Calculated properties

Task: estimate the GLLB-SC result for BaSiS3 (C2/m) (on the lattice of BaSiSe3).
Answer: effective mass of electrons 0.80 mₑ

Task: estimate the DFT-r2SCAN result for In3NaP2Te2 (P-4m2, tetragonal).
Answer: effective mass of electrons 0.12 mₑ

Q: What does DFT-r2SCAN give for TaTbO4 (P2/c, monoclinic)?
A: The effective mass of electrons is 1.80 mₑ.

Q: What does DFT-r2SCAN give for RhScF6 (R-3, rhombohedral)?
A: The effective mass of electrons is 1.90 mₑ.